Simulation summary

crystal	space group	functional	remark	result
amorphous Co65Fe23B6Zr6	-	DFT-r2SCAN	a learned potential made the glass	vibrational entropy (300 K) 3.48 k_B per atom; zero point energy EZP 39.2 meV atom⁻¹
CrMoV6	Cmmm, no. 65	DFT-r2SCAN	-	ΔE_hull 35 meV atom⁻¹; E_coh 4.66 eV/atom; density of states at the Fermi level 1.16 per eV per atom; bare electronic specific heat coefficient γ 21.92 mJ/(mol K²); ρ 7.03 g cm⁻³
AgW2O2Br6	Cm	r2SCAN+U+rVV10	-	ΔE_hull 15 meV atom⁻¹; density of states at the Fermi level 0.10 per eV per atom; bare electronic specific heat coefficient γ 2.5 mJ/(mol K²); ρ 6.13 g cm⁻³; N(EF) including spin-orbit coupling 0.10 per eV per atom
anti-Ruddlesden–Popper As2Ca4O	-	DFT-r2SCAN	-	molar heat capacity at constant volume at 50 K 47.6 J/(mol K); molar heat capacity at constant volume at 100 K 105.0 J/(mol K); molar heat capacity at constant volume at 200 K 147.0 J/(mol K); molar heat capacity at constant volume at 298 K 160.3 J/(mol K); molar heat capacity at constant volume at 600 K 170.8 J/(mol K); molar heat capacity at constant volume at 1000 K 172.9 J/(mol K)
CoDyGa	Pnma, no. 62	DFT-r2SCAN	-	ΔE_hull 25 meV atom⁻¹; density of states at the Fermi level 0.61 per eV per atom; bare electronic specific heat coefficient γ 4.29 mJ/(mol K²); ρ 9.00 g cm⁻³; net magnetic moment excluding 4f moments 0.00 μB per formula unit
CuNiRh	P3m1, no. 156	PBEsol+DMFT	-	Sommerfeld coefficient γ 23.151 mJ/(mol K²)
Ag2Ba2In	P4/mbm, no. 127	DFT-r2SCAN	-	ΔE_hull 82 meV atom⁻¹; E_coh 2.77 eV/atom; density of states at the Fermi level 0.75 per eV per atom; bare electronic specific heat coefficient γ 8.85 mJ/(mol K²); ρ 6.15 g cm⁻³
Mg2Ga7	P-31m	DFT-r2SCAN	-	ΔE_hull 127 meV atom⁻¹; E_coh 2.57 eV/atom; density of states at the Fermi level 0.32 per eV per atom; bare electronic specific heat coefficient γ 6.84 mJ/(mol K²); ρ 5.28 g cm⁻³